| compound | space group | system | method | remark | result | observed |
|---|---|---|---|---|---|---|
| monoclinic hafnium dioxide | #14 | Sn–N complex (Sn_Hf–N_i) | PBE0 | - | transition level above valence band (+3/+2) 1.60 eV; transition level above valence band (+2/+1) 2.39 eV; transition level above valence band (+1/0) 2.74 eV; transition level above valence band (0/-1) 2.91 eV; transition level above valence band (-1/-3) 4.22 eV | - |
| trigonal Mo3Se4S2 | #156 | - | HSE | - | electronic permittivity 11.7; refractive index 3.41; birefringence 1.540; reflectance below the gap 0.299; electronic polarisability 34.1 Å³ per formula unit | - |
| LiRu3O8 | P21/c | - | r²SCAN | - | nearest neighbours (Ru–O) 1.86 Å; nearest neighbours (Li–O) 2.05 Å | - |
| trigonal caesium nitrate | #144 | - | MS2 | - | energy of formation -0.99 eV per atom | formation enthalpy -118.11 kcal/mol (298 K) |
| tetragonal yttrium molybdate | #113 | Co incorporated on the Mo sublattice, 4e site (0.21, 0.71, 0.64) | r2SCAN with HSE06 band edges | - | transition level above valence band (-2/-3) 4.82 eV; transition level below conduction band (-2/-3) 0.20 eV | - |
| NaGeWO5 | C2/c | - | r2SCAN+U | - | field gradient Vzz (Na) 1.26 ×10²¹ V/m²; field gradient's asymmetry (Na) 0.03; quadrupole coupling size (Na) 3.16 MHz; highest NQR line (Na) 1.58 MHz; field gradient Vzz (Ge) 2.16 ×10²¹ V/m²; field gradient's asymmetry (Ge) 0.33 | - |
| NbMnGe | P-62m | neutral Nb vacancy, Nb-rich | r²SCAN | - | unrelaxed formation energy 2.43 eV; change of net moment 0.7 μB | - |
| tetragonal Y2MgIn9 | #123 | - | r²SCAN | - | mean Bader charge (Y) 1.47 e; mean Bader charge (Mg) 1.50 e; mean Bader charge (In) -0.49 e | - |
| NiAs-type aluminium phosphide | - | pressure: 2 GPa | optB88-vdW | without LO-TO splitting | top optical phonon 441 cm⁻¹ | - |
| orthorhombic V5Mn6Si | #65 | - | r²SCAN | - | log moment slope with log volume 1.59; hydrostatic bulk modulus 104 GPa | - |
| monoclinic hexavanadium tridecaoxide | #12 | neutral missing vanadium atom, 4i, frac. coords. 0.15 0 0.0, μ_V at the V-rich limit | r2SCAN+U | - | defect formation energy 6.15 eV | - |
| L12 Pt3Ag | Pm-3m | Lu substituting for Ag, 1 in 8 | HSE | - | density of states within about 0.4 eV of the Fermi level 0.624 states/eV per atom | - |
| Al2NbVO8 | F-43m | 1 + 1 superlattice | MS2 | doubtful | mean electron mass 6.03 electron masses | - |
| trigonal ordered ZnSe0.8S0.2 | #156 | - | r2SCAN + spin-orbit coupling | - | undoped conductivity over relaxation time (a, 900 K) 4.7e-05 ×10¹⁸ per Ω m s | - |
| orthorhombic Mg2Ga | #58 | - | r²SCAN | - | net moment 0.00 μB per atom | - |
| orthorhombic Y5In2Ga2 | #64 | - | r²SCAN | - | plasma frequency 1.93 eV; rms Fermi velocity 2.25 ×10⁵ m/s; resistivity times mean free path 33.9 ×10⁻¹⁶ Ω m²; lowest plasma frequency 1.64 eV; highest plasma frequency 2.19 eV; resistivity times mean free path along best axis 25.7 ×10⁻¹⁶ Ω m² | - |